Computed values

| Crystal | Symmetry | Functional | Result |
|---|---|---|---|
| La7Bi3N2 | I4/mmm | r2SCAN+rVV10 | E_hull 39 meV atom⁻¹; E_coh 5.11 eV atom⁻¹; N(EF) 0.82 per eV per atom; γ_bare 23.3 mJ/(mol K²); ρ 7.88 g cm⁻³; formation energy E_f calculated with spin–orbit coupling (SOC) -1.191 eV atom⁻¹ |
| Fe5 Ni1 Pt4 | Pmmm | r2SCAN | E_hull 15 meV atom⁻¹; E_coh 5.36 eV atom⁻¹; N(EF) 0.60 per eV per atom; γ_bare 14.2 mJ/(mol K²); ρ 13.82 g cm⁻³; formation energy E_f calculated with spin–orbit coupling (SOC) -0.276 eV atom⁻¹ |
| ScZrPd6 | P4/mmm | r2SCAN | E_hull 0.0 meV atom⁻¹; E_coh 5.17 eV atom⁻¹; N(EF) 0.21 per eV per atom; γ_bare 4.00 mJ/(mol K²); ρ 10.17 g cm⁻³ |
| Nb2Mn3Pt | R-3m | r2SCAN | E_hull 63 meV atom⁻¹; E_coh 4.97 eV atom⁻¹; N(EF) 0.92 per eV per atom; γ_bare 12.96 mJ/(mol K²); ρ 9.86 g cm⁻³; formation energy E_f calculated with spin–orbit coupling (SOC) -0.275 eV atom⁻¹ |
| AcPt3Zn2 | P6/mmm | r2SCAN | E_hull 0.0 meV atom⁻¹; E_coh 4.85 eV atom⁻¹; N(EF) 0.32 per eV per atom; γ_bare 4.56 mJ/(mol K²); ρ 14.13 g cm⁻³; formation energy E_f calculated with spin–orbit coupling (SOC) -0.911 eV atom⁻¹ |
| Ge1 Sc1 | Cmcm | r2SCAN | E_hull 0.0 meV atom⁻¹; E_coh 4.85 eV atom⁻¹; N(EF) 0.47 per eV per atom; γ_bare 2.22 mJ/(mol K²); ρ 5.12 g cm⁻³ |
| MgHf5 | P-62m | r2SCAN | E_hull 71 meV atom⁻¹; E_coh 5.52 eV atom⁻¹; N(EF) 0.66 per eV per atom; γ_bare 9.36 mJ/(mol K²); ρ 11.49 g cm⁻³; formation energy E_f calculated with spin–orbit coupling (SOC) 0.069 eV atom⁻¹ |
| Ce2 Cl2 N1 S1 | Pmc2_1 | r2SCAN+rVV10 | E_hull 116 meV atom⁻¹; E_coh 5.48 eV atom⁻¹; N(EF) 1.33 per eV per atom; γ_bare 18.72 mJ/(mol K²); ρ 5.40 g cm⁻³ |
| BaSrAg10 | Pmmm | r2SCAN | E_hull 0.0 meV atom⁻¹; E_coh 2.88 eV atom⁻¹; N(EF) 0.40 per eV per atom; γ_bare 11.3 mJ/(mol K²); ρ 8.15 g cm⁻³ |
| Co2 In7 La3 | Cmmm | r2SCAN | E_hull 124 meV atom⁻¹; E_coh 3.58 eV atom⁻¹; N(EF) 0.44 per eV per atom; γ_bare 12.6 mJ/(mol K²); ρ 7.34 g cm⁻³ |
| Fe1 Hf1 P1 | Pnma | r2SCAN | E_hull 19 meV atom⁻¹; E_coh 5.76 eV atom⁻¹; N(EF) 0.39 per eV per atom; γ_bare 2.76 mJ/(mol K²); ρ 10.46 g cm⁻³; formation energy E_f calculated with spin–orbit coupling (SOC) -0.956 eV atom⁻¹ |
| Cu1 P2 Y1 | P4/nmm | r2SCAN | E_hull 29 meV atom⁻¹; E_coh 4.68 eV atom⁻¹; N(EF) 0.22 per eV per atom; γ_bare 2.04 mJ/(mol K²); ρ 5.28 g cm⁻³ |